Computed values

| compound | symmetry | system | functional | remark | result |
|---|---|---|---|---|---|
| hexagonal FeScGe | P-62m, #189 | - | DFT-r2SCAN | - | shear modulus 73 GPa; Young's modulus 181 GPa |
| Sr2AcBiO6 | P21/c | - | DFT-r2SCAN | - | quadrupole coupling size (Bi) 54.5 MHz; highest NQR line (Bi) 8.39 MHz; field gradient Vzz (Ac) -15.3 ×10²¹ V/m²; field gradient's asymmetry (Ac) 0.94 |
| Ag3InF6 | R-3c | - | DFT-r2SCAN | without LO-TO splitting | highest zone-center phonon frequency 481 cm-1 |
| rhombohedral NbLaBa2O6 | R-3, #148 | - | DFT-r2SCAN | - | lattice constant a 6.159 Å; lattice constant c 14.79 Å; density 6.177 g/cm³; mean distance to the nearest neighbour 2.184 Å; shortest distance from Nb to its first shell of neighbours 2.005 Å; longest distance from Nb to its first shell of neighbours 2.005 Å |
| monoclinic AlIn3N4 | Cm, #8 | holes | r²SCAN+SOC | The undoped crystal's own electrons and holes change the coefficient by 10 μV/K or more up to 10¹⁹ per cm³ at 900 K, and the second set's often at heavier doping and lower temperature too. Those values, of which some even have their sign reversed, hang on the gap, and on giving electrons and holes the same relaxation time. r2SCAN usually makes a gap too narrow. HSE06 gives these bands a gap of 1.42 eV | highest power factor over relaxation time (300 K) 12 ×10¹⁰ W/(m K² s); highest power factor over relaxation time (600 K) 35 ×10¹⁰ W/(m K² s); highest power factor over relaxation time (900 K) 56 ×10¹⁰ W/(m K² s) |
| tetragonal Rh5Mg2B2Ge | P4/mbm, #127 | Al_Ge, substitution level 1/4 | DFT-PBEsol | - | density of states within about 0.4 eV of the Fermi level 0.236 states/eV per atom |
| YRhIr | Imma | (101) surface, ending in half a plane of Ir over Y | DFT-r2SCAN | - | outer atoms move out from slab middle (Ir) -0.09 Å |
| Al4SiO8 | C2/m | - | DFT-r2SCAN | - | electron Frohlich coupling 1.71; electron polaron binding 176 meV; electron polaron mass 0.58 m_e; hole Frohlich coupling 6.53; mean longitudinal polar phonon 101 meV |
| Co4NiPtGa6 | I4/mmm | - | DFT-r2SCAN | - | lowest optical phonon at the zone centre (negative if imaginary) 52.26 cm⁻¹ |
| orthorhombic scandium monogermanide (ScGe) | Cmcm, #63 | - | HSEsol | - | lowest optical phonon at the zone centre (negative if imaginary) 120.0 cm⁻¹ |
| SrHg3 | P63/mmc | - | DFT-r2SCAN | - | resistivity at 300 K (a) 47 μΩ cm; resistivity at 300 K (c) 31 μΩ cm |
| monoclinic MnSrTlI5 | C2/c, #15 | - | r²SCAN+U+rVV10 | - | field gradient Vzz (Tl) 15.2 ×10²¹ V/m²; field gradient's asymmetry (Tl) 0.27; field gradient Vzz (Sr) -4.27 ×10²¹ V/m²; field gradient's asymmetry (Sr) 0.31; quadrupole coupling size (Sr) 31.5 MHz; highest NQR line (Sr) 5.21 MHz |
| monoclinic Ru2La6N | P21/c, #14 | - | DFT-r2SCAN | - | resistivity times mean free path along worst axis 45.3 ×10⁻¹⁶ Ω m² |
| orthorhombic NbCa6O8 | Cmmm, #65 | gap: G0W0, wavelength: 589, thickness: 500 | r²SCAN with independent particles and G0W0's gap, where absorption reaches 1 per μm | by direct transitions alone, 1.15 eV above the indirect gap | photon energy at which absorption reaches 1 per μm 3.08 eV |
| aluminum arsenide (AlAs) | - | boron interstitial migration, singly positive | DFT-HSE06 | - | migration barrier (in all three dimensions) 0.40 eV |
| orthorhombic VZrHf2N4 | Pmm2, #25 | - | HISS | - | calculated band gap 0.0 eV |
| rhombohedral SnAg2CaBr6 | R-3, #148 | - | r²SCAN+rVV10 | - | distance to the next valence band 0.32 eV |
| La3VO5(OH)3 | P21/m | (12-1) surface, ending in H (out of VOH) over O, H, O2H, O, VO (out of VOH) and La | r²SCAN+U | - | surface energy 0.7 J/m2 |
| orthorhombic yttrium orthovanadate (YVO4) | Cmcm, #63 | vanadium on the yttrium site | r²SCAN with HSE06 band edges | - | unpaired electrons (charge +2) 0.00; unpaired electrons (charge +1) 1; unpaired electrons (charge 0) 2; unpaired electrons (charge -1) 3 |
| SiO2(110) (I-42d)/BaS(100) (Fm-3m) junction | - | - | r²SCAN+rVV10 with HSE06 band edges | - | valence offset (film less substrate) -3.41 eV; conduction offset (film less substrate) 1.35 eV |
| pyrochlore lutetium pyrogermanate | - | for T = 300 K | DFT-r2SCAN | - | frequency below which heat is carried (50%) 65 cm-1; frequency below which heat is carried (90%) 242 cm-1 |
| Ti2VTeSe4 | P-1 | - | r²SCAN+rVV10 | - | formation energy -1.1 eV/atom |
| TaSb2(001) (C2/m)/CdS(10-10) (P63mc) Schottky contact | - | - | r²SCAN+rVV10 with HSE06 band edges | this method failed a lab check: a barrier's change between two metals on one substrate | electron barrier -0.0353 eV; hole barrier 2.23 eV |
| triclinic C10H8Cl3N3OS | P-1, #2 | - | r²SCAN+rVV10 | - | energy above hull 373 meV/atom; cohesive energy 4.67 eV/atom; density 1.82 g/cm³ |